Simulation summary

| formula | system | method | transition level above valence band (+2/+1) [eV] | transition level below conduction band (+2/+1) [eV] | transition level above valence band (+1/0) [eV] | transition level below conduction band (+1/0) [eV] | transition level above valence band (0/-1) [eV] | transition level below conduction band (0/-1) [eV] |
|---|---|---|---|---|---|---|---|---|
| kappa-Al₂O₃ | oxygen-site vacancy, 4a site at (0.02, 0.17, 0.14) | r2SCAN with HSE06 band edges | 3.06 | 3.93 | 3.39 | 3.61 | 6.59 | 0.41 |